{"compound": "antiperovskite AlSc3C", "space_group": "Pm-3m", "method": "DFT-PBEsol", "heat of formation [eV per atom]": -0.63}
{"compound": "PdCs2I4Br2", "space_group": "I4/mmm", "method": "DFT-r2SCAN", "heat of formation [eV per atom]": -1.02}